Calculated properties

hybrid DFT (HSE06) run on Zr3Ni3As4 (I-43d) finished: calculated direct band gap = 1.26 eV, calculated E_gap with SO coupling = 1.08 eV